When Mn₄CoGe₃ (P3̄1m) is calculated with DFT-r2SCAN, the net magnetic moment is 14.51 μB per formula unit.
When Mg₃Fe₂H₁₄ (P4̄) is calculated with DFT-r2SCAN, the magnetic moment is 0.00 μB per formula unit.
We ran rev-vdW-DF2 on BaIrIn₄ (Pmma) and found that its net magnetic moment is 0.00 μB per formula unit.
When Ba₂PdO₃ (Immm) is calculated with r2SCAN+rVV10, the magnetic moment is 0.00 μB per formula unit.
We ran DFT-HSE06 on Pb3Zn3V2TeO14 (P321) and found that its net magnetic moment is 0.00 μB per formula unit.
When CsBaBi2Nb3O12 (R32) is calculated with DFT-r2SCAN, the magnetic moment per formula unit is 0.00 μB.
When KTi₉Sn₂Bi₃ (C2/m) is calculated with r2SCAN+rVV10, the net magnetic moment is 0.00 μB/formula unit.
When Ta2WC3 (Pnma) is calculated with DFT-r2SCAN, the net magnetic moment is 0.00 μB/formula unit.
We ran DFT-r2SCAN on hexagonal MnPtGa and found that its magnetic moment per formula unit is 4.07 μB.
We ran r2SCAN+rVV10 on ZrTiS₄ (P2/m) and found that its total spin moment is 0.00 μB/formula unit.
When YZr₂ (Cmcm) is calculated with DFT-r2SCAN, the magnetic moment is 0.00 μB per formula unit.
We ran DFT-r2SCAN on ZrNi₄In (F4̄3m) and found that its magnetic moment per formula unit is 0.23 μB.
When GeSi₃C₄ (Pmn2₁) is calculated with HSEsol, the magnetic moment is 0.00 μB per formula unit.
When CaThSbAs (R3m) is calculated with DFT-HSE06, the total spin moment per formula unit is 0.00 μB.
When KVO₃ (C2/m) is calculated with DFT-r2SCAN, the total spin moment is 0.00 μB/formula unit.
We ran r2SCAN+rVV10 on LaCrCl₃F₃ (Fmm2) (remark: another spin order may be lower) and found that its total spin moment is 3.00 μB per formula unit.